Simulation summary

Formula; Symmetry; Theory; Spin splitting of the valence band [meV]; k-linear spin-splitting coefficient of the valence band [eV Å]; Spin-splitting energy ΔE (CB) [meV]; Spin-splitting parameter α of the conduction band [eV Å]
CaAl2Te4; P4/nbm; r²SCAN+SOC; 0.00; 0.00; 0.00; 0.00
rubidium sodium bismuth oxide RbNa6BiO6; R-3m; r²SCAN+SOC; 0.00; 0.00; 0.00; 0.00
titanium disulfide; R-3m; r²SCAN+SOC; 0.00; 0.00; 0.00; 0.00
cesium thallium lead fluoride CsTlPbF4; I4mm; r²SCAN+SOC; 9; 0.31; 120; 0.94
rubidium uranium hafnium oxide Rb2U3HfO12; R-3m; r²SCAN+SOC; 0.00; 0.00; 0.00; 0.00
sodium thallium calcium bromide Na3Tl3CaBr8; R-3m; r²SCAN+SOC; 0.00; 0.00; 0.00; 0.00
ScAsTe; Pnma; r²SCAN+SOC; 0.00; 0.00; 0.00; 0.00
cesium sodium lead oxide CsNa3PbO4; P-1; r²SCAN+SOC; 0.00; 0.00; 0.00; 0.00
C12H12Cl2N2O3; P-1; r²SCAN+SOC; 0.00; 0.00; 0.00; 0.00
Ca3Ge2P4; P21/c; r²SCAN+SOC; 0.00; 0.00; 0.00; 0.00
thallium zinc fluoride Tl4Zn3F10; I4/mmm; r²SCAN+SOC; 0.00; 0.00; 0.00; 0.00
sodium magnesium thorium sulfide Na2MgThS4; P2/m; r²SCAN+SOC; 0.00; 0.00; 0.00; 0.00